compound  symmetry  theory  result
PbSeCl  C2/m, no. 12  r2SCAN+rVV10  mean Bader basin volume V_Bader of Pb 25.8 Å³; mean Bader basin volume V_Bader of Se 29.4 Å³; mean Bader basin volume V_Bader of Cl 31.8 Å³
Ag3SbCl8  C222, no. 21  r2SCAN+rVV10  mean Bader basin volume V_Bader of Ag 21.0 Å³; mean Bader basin volume V_Bader of Sb 12.5 Å³; mean Bader basin volume V_Bader of Cl 29.5 Å³
zinc-blende aluminum arsenide  -  r²SCAN  mean Bader basin volume V_Bader of Al 7.4 Å³; mean Bader basin volume V_Bader of As 38.4 Å³
uranium oxysulfide  P4/nmm, no. 129  r²SCAN  mean Bader basin volume V_Bader of U 16.8 Å³; mean Bader basin volume V_Bader of O 10.6 Å³; mean Bader basin volume V_Bader of S 22.5 Å³
CaMg3Cu  Cmmm  r²SCAN  mean Bader basin volume V_Bader of Ca 16.8 Å³; mean Bader basin volume V_Bader of Mg 17.7 Å³; mean Bader basin volume V_Bader of Cu 45.1 Å³
Pt2Au  P-3m1, no. 164  r²SCAN  mean Bader basin volume V_Bader of Pt 16.0 Å³; mean Bader basin volume V_Bader of Au 15.9 Å³
CeCdAsN  P4/nmm, no. 129  r²SCAN  mean Bader basin volume V_Bader of Ce 18.6 Å³; mean Bader basin volume V_Bader of Cd 19.0 Å³; mean Bader basin volume V_Bader of As 27.5 Å³; mean Bader basin volume V_Bader of N 13.3 Å³
LaRh2Ga  Pmmn, no. 59  r²SCAN  mean Bader basin volume V_Bader of La 21.6 Å³; mean Bader basin volume V_Bader of Rh 20.5 Å³; mean Bader basin volume V_Bader of Ga 15.0 Å³
C14H18BrNO4S  P2_1, no. 4  r2SCAN+rVV10  mean Bader basin volume V_Bader of C 9.2 Å³; mean Bader basin volume V_Bader of H 6.6 Å³; mean Bader basin volume V_Bader of O 17.1 Å³; mean Bader basin volume V_Bader of N 10.9 Å³; mean Bader basin volume V_Bader of S 5.6 Å³; mean Bader basin volume V_Bader of Br 36.0 Å³
Mg3Ag2Ga3  Cmcm, no. 63  r²SCAN  mean Bader basin volume V_Bader of Mg 7.1 Å³; mean Bader basin volume V_Bader of Ag 27.0 Å³; mean Bader basin volume V_Bader of Ga 25.3 Å³
Fr3TiCl6  C2/c  r2SCAN+U+rVV10  mean Bader basin volume V_Bader of Fr 42.3 Å³; mean Bader basin volume V_Bader of Ti 9.6 Å³; mean Bader basin volume V_Bader of Cl 32.8 Å³
CaMnP2  Pnma, no. 62  r²SCAN  mean Bader basin volume V_Bader of Ca 13.6 Å³; mean Bader basin volume V_Bader of Mn 12.2 Å³; mean Bader basin volume V_Bader of P 25.3 Å³
FeCo6Al5  Cmmm, no. 65  r²SCAN  mean Bader basin volume V_Bader of Fe 10.7 Å³; mean Bader basin volume V_Bader of Co 16.7 Å³; mean Bader basin volume V_Bader of Al 5.1 Å³
Pt8Al21  I4_1/a, no. 88  r²SCAN  mean Bader basin volume V_Bader of Pt 36.3 Å³; mean Bader basin volume V_Bader of Al 7.6 Å³
Ca2Mo3O8  P-1, no. 2  r2SCAN+U  mean Bader basin volume V_Bader of Ca 12.7 Å³; mean Bader basin volume V_Bader of Mo 11.0 Å³; mean Bader basin volume V_Bader of O 14.5 Å³
RbTl2NbBr8  P2/m, no. 10  r2SCAN+rVV10  mean Bader basin volume V_Bader of Rb 30.0 Å³; mean Bader basin volume V_Bader of Tl 31.8 Å³; mean Bader basin volume V_Bader of Nb 12.3 Å³; mean Bader basin volume V_Bader of Br 38.1 Å³